DFT results

| Crystal | Symmetry | System | Method | Result |
|---|---|---|---|---|
| orthorhombic Sr₂LaIn₃ | #65 | - | DFT (r2SCAN) | density of states at the Fermi level 0.48 per eV per atom |
| monoclinic LiBi₂NbO₆ | #14 | - | SevenNet-0 (machine-learned potential) | volume per atom 13.2 Å3/atom |
| MgSO3·6H2O | R3 | - | r2SCAN+rVV10 | mean on-site force constant Φ_ii of Mg 180 N/m; mean on-site force constant Φ_ii of H 249 N/m; mean on-site force constant Φ_ii of S 698 N/m; mean on-site force constant Φ_ii of O 457 N/m |
| monoclinic CaP₃ | #12 | - | PET-OMat-S (machine-learned potential) | min. optical phonon freq. at Γ (imag. as negative) 69.97 cm⁻¹ |
| rhombohedral CaNpP₂ | #166 | - | DFT (r2SCAN) | formation energy -1.42 eV/atom |
| trigonal CsNpVBr₆ | #149 | - | r2SCAN+U | formation energy -1.72 eV/atom |
| orthorhombic LaMnCuP₂ | #22 | - | MACE-MPA-0 (machine-learned potential) | formation energy -0.83 eV/atom |
| chalcopyrite CuAlSe₂ | - | Cu-site Cr (Cr_Cu) | DD-RSH-CAM | (+1/0) level relative to the valence band maximum 1.58 eV; (+1/0) level's depth below the conduction band minimum 1.46 eV |